## Al1 Cu1 Se2 (No. 156)
r2SCAN results
unit cell dimension a: 3.947 Å
cell length c: 6.486 Å
crystallographic density Dx: 4.714 g/cm^3
avg. NN distance rNN: 2.364 Å
mean separation ⟨d⟩ between selenium and its 4 closest neighbors: 2.428 Å
expt.: Al1 Cu1 Se2 (chalcopyrite, I-42d): density = 4.7 g/cm³

## Fe1 Ir2 Ti3 (No. 123)
r2SCAN results
unit cell dimension a: 2.936 Å
cell length c: 9.861 Å
crystallographic density Dx: 11.40 g/cm^3
avg. NN distance rNN: 2.617 Å
mean separation ⟨d⟩ between iridium and its 13 closest neighbors: 2.804 Å

## Na2NiSnO4 (P2/m), spins parallel
PBEsol results
unit cell dimension a: 5.335 Å
b lattice parameter: 3.138 Å
cell length c: 5.651 Å
crystallographic density Dx: 5.311 g/cm^3
avg. NN distance rNN: 2.155 Å

## Li3 S4 Sb1 (No. 215)
r2SCAN results
unit cell dimension a: 5.574 Å
crystallographic density Dx: 2.596 g/cm^3
avg. NN distance rNN: 2.384 Å
shortest Sb nearest-neighbour distance: 2.354 Å
longest Sb bond length in the first coordination shell: 2.354 Å